{"formula": "hexagonal VNbTa4N6", "sg": "P-6", "xc": "r²SCAN", "volume of the conventional unit cell (Z = 1) [Å³]": 132.5, "volume per atom [Å³]": 11.04}
{"formula": "monoclinic Co3Ir3Mo2", "sg": "Pm", "xc": "GGA-PBEsol", "unit-cell volume (8 atoms) [Å³]": 102.4}
{"formula": "cubic perovskite SnKI3", "xc": "LDA", "cell volume [Å³]": 223.2, "number of atoms in the cell": 5}
{"formula": "α-Sn2Hg3K2S8", "xc": "RPBE", "unit cell volume [Å³]": 2003, "number of atoms in the cell": 60}
{"formula": "tetragonal Co2YLiF8", "sg": "I422", "xc": "PBE+U", "unit cell volume (Z = 2) [Å³]": 287.0}
{"formula": "tetragonal SnSb5Te4", "sg": "I4/mmm", "xc": "r2SCAN+rVV10", "cell volume [Å³]": 610.2, "number of atoms in the cell": 20}
{"formula": "trigonal Al3PBiSb", "sg": "P3m1", "xc": "r2SCAN+D4", "unit cell volume [Å³]": 322.9, "number of atoms in the cell": 12, "volume per atom [Å³]": 26.90}
{"formula": "orthorhombic Cd5S3Te2", "sg": "Imm2", "xc": "r²SCAN", "unit-cell volume [Å³]": 579.4, "number of formula units Z": 2}
{"formula": "monoclinic C14H24N2NiO15P4", "sg": "C2/c", "xc": "rVV10", "unit cell volume [Å³]": 2254, "number of atoms in the cell": 240, "volume per atom [Å³]": 9.392}
{"formula": "orthorhombic IrMgO4", "sg": "Pnc2", "xc": "r²SCAN", "cell volume V (12 atoms) [Å³]": 127.9}
{"formula": "β-oxygen (O)", "xc": "LDA", "volume of the conventional unit cell (hexagonal axes) [Å³]": 92.77, "number of atoms in the cell": 6}
{"formula": "orthorhombic Al2Ga2PSb3", "sg": "Pmm2", "xc": "GAM", "volume of the unit cell [Å³]": 225.6, "number of formula units Z": 1}
{"formula": "α-quartz GeO2", "xc": "r2SCAN+U+rVV10", "unit-cell volume [Å³]": 118.6, "number of atoms in the cell": 9, "volume per atom [Å³]": 13.18}
{"formula": "Cs2MnPdCl6", "sg": "I4/mmm", "xc": "r2SCAN+U+rVV10", "unit-cell volume [Å³]": 537.8, "number of atoms in the cell": 20}
{"formula": "monoclinic CaAgC2O6", "sg": "C2/c", "xc": "r²SCAN", "volume of the unit cell [Å³]": 492.0, "number of formula units Z": 4}
{"formula": "HfTe", "sg": "P4/nmm", "xc": "r2SCAN+D4", "conventional cell volume (4 atoms) [Å³]": 100.8}